Simulation summary

Formula	Space group	System	Functional	Remark	Voltage for one added Na atom [V]
Zn3N2 (zinc nitride)	Ia-3	interstitial Na atom (Na_i)	r2SCAN	may include the filling of a band	-1.94